Within r²SCAN, the tantalum niobium boride Ta₃Nb₂B₆ (space group Cmmm, #65) is found to have a shear modulus of 224 GPa, an E of 536 GPa, a Poisson's ratio of 0.20, a density ρ of 11.2 g/cm3, a bulk modulus of elasticity of 295 GPa and an elastic anisotropy index Aᵁ of 0.10. 1T-niobium ditelluride (space group P3̄m1, #164) (-2.4% strain applied along the [112̄0] axis) was studied in PBEsol+D3(BJ)-ATM, where its density of states within about 0.2 eV of the Fermi energy equals 0.643 states/eV per atom, its Fermi-surface average of vF equals 4.815 10⁵ m/s, its total energy per atom referenced to zero strain equals 4.678 meV/atom and its uniaxial stress (tension positive) equals -2.682 GPa.